Calculations on a FeSe2(101)/CaHI(001) junction with r²SCAN+rVV10 yield an ideal work of separation of 0.36 J m-2, a shortest film–substrate distance of 3.48 Å and an interface dipole potential of 0.35 eV.